Calculated properties

## Ta-Mn-Ga compound TaMn2Ga [P4/mmm], (001) biaxial strain, ε = +3.6%
PET-OMat-S (machine-learned potential) results
energy difference ΔE with respect to the unstrained lattice: 24.03 meV/atom
mean biaxial stress (tension positive): 7.287 GPa

## Hf2Se3S [P-3m1], temperature: 600 K
r2SCAN+rVV10 results
median mean free path of heat carriers: 41 nm
median group velocity vg of the heat carriers: 2.5 km s⁻¹
median heat-carrier lifetime: 16 ps

## Ag3Al5 [P-6m2]
PET-OMat-S (machine-learned potential) results
E_f: -0.02 eV/atom

## La-Mg-Al compound La3Mg7Al4 [C2/m]
DFT-r2SCAN results
plasma energy ħω_p: 2.37 eV
Fermi velocity vF (rms): 3.87 ×10⁵ m/s
product of resistivity and mean free path: 36.3 ×10⁻¹⁶ Ω m²
minimum plasma energy ħω_p: 2.01 eV
largest principal value of ωp: 2.65 eV
product of bulk resistivity and mean free path (ρ0λ) along the optimal axis: 30.8 ×10⁻¹⁶ Ω m²

## aluminum (100) [Fm-3m]/zinc diselenide (100) [Pa-3]
r2SCAN+rVV10 with HSE06 band edges results
remark: this method failed a lab check: a barrier's change between two metals on one substrate
n-type Schottky barrier height: 1.53 eV
p-type Schottky barrier height: 0.124 eV

## Nb5BeSi2 [I4/mcm], spin-orbit: if heavy
isotropic Eliashberg theory in r2SCAN results
superconducting critical temperature Tc (isotropic Migdal–Eliashberg, r2SCAN, with any spin–orbit coupling correction): 7.7 K

## Ca-Ni-Ga compound CaNiGa [P4/nmm]
DFT-r2SCAN results
plasma energy ħω_p: 4.28 eV
Fermi velocity vF (rms): 4.44 ×10⁵ m/s
product of resistivity and mean free path: 12.5 ×10⁻¹⁶ Ω m²
minimum plasma energy ħω_p: 2.94 eV
largest principal value of ωp: 4.81 eV
product of bulk resistivity and mean free path (ρ0λ) along the optimal axis: 9.89 ×10⁻¹⁶ Ω m²

## calcium lead oxide Ca6PbO8 [Fm-3m]
DFT-r2SCAN results
cell volume per atom: 14.7 Å³/atom

## MgPd6Ga [P4/mmm]
PET-OMAD-S (machine-learned potential) results
E_f: -0.47 eV/atom

## Mg-Co-Zn compound Mg4CoZn [I4/mcm]
DFT-r2SCAN results
cobalt 3d occupation number per atom: 8.2
Co 3d-band center vs. EF (occupied states): -1.86 eV
zinc 3d occupation number per atom: 10
Zn 3d-band center vs. EF (occupied states): -7.57 eV

## niobium technetium oxide Nb5TcO15 [Cc]
DFT-r2SCAN results
net magnetization: 0.00 Bohr magnetons per atom

## sodium copper gold telluride Na2CuAuTe2 [P-6m2]
r2SCAN+rVV10 results
average net Bader charge per Na atom: 0.86 e
average net Bader charge per Cu atom: 0.08 e
average net Bader charge per Au atom: -0.52 e
average net Bader charge per Te atom: -0.64 e

## potassium palladium sulfide K2PdS2 [Immm]
CAM-B3LYP results
calculated E_gap: 4.96 eV

## lanthanum zinc titanium oxide LaZn3Ti4O12 [Im-3]
r2SCAN+U results
cell volume per atom: 10.6 Å³/atom

## silver aluminum tin sulfide AgAlSnS4 [I-4], (001) biaxial strain, ε = -0.8%
DFT-r2SCAN results
cell volume per atom: 24.0 Å³/atom

## Ni4GaGe3 [Pmc21]
DFT-r2SCAN results
average net Bader charge per Ni atom: -0.21 e
average net Bader charge per Ga atom: 0.42 e
average net Bader charge per Ge atom: 0.14 e

## silver zinc aluminum oxide AgZn2AlO4 [I-42m], substitutional fluorine on the oxygen site (FO), substituted fraction x = 1/20
SevenNet-0 (machine-learned potential) results
energy of substitution: -0.37 eV

## Na2CaPbF8 [Pmmm]
DFT-r2SCAN results
energy above the hull (EAH): 47 meV/atom
cohesive energy: 4.12 eV/atom
ρ_calc: 4.71 g/cc
formation energy with SOC: -2.922 eV/atom

## cobalt rhodium antimonide CoRhSb2 [Pnnm]
DFT-r2SCAN results
Co spin moment magnitude (with SOC): 0.97 μB

## Ba3AlS4Br [Pnma]
r2SCAN+rVV10 results
absolute value of the nuclear quadrupole coupling constant of bromine: 33.6 MHz
highest Br NQR frequency: 18.7 MHz

## indium manganese gallium fluoride InMnGaF6 [P312]
r2SCAN+rVV10 results
net magnetization: 0.56 Bohr magnetons per atom

## Am2O2At [C2/m]
DFT-HSE06 results
calculated E_gap: 0.32 eV

## Cu2ZnSiTe2S2 [C2]
r2SCAN+SOC results
remark: The undoped crystal's own electrons and holes change the coefficient by 10 μV/K or more up to 10¹⁸ per cm³ at 900 K, and the second set's often at heavier doping and lower temperature too. Those values hang on the gap, and on giving electrons and holes the same relaxation time. r2SCAN usually makes a gap too narrow. HSE06 gives these bands a gap of 1.66 eV
intrinsic thermopower at 600 K with a scattering rate proportional to the density of states: -838 μV K⁻¹
intrinsic thermopower at 900 K with a scattering rate proportional to the density of states: -564 μV K⁻¹

## hcp Ag [P63/mmc], shear strain of +1.5% between the [11-20] and [0001] directions
DFT-PBEsol results
lowest optical phonon frequency at Γ (imaginary shown as negative): 68.28 1/cm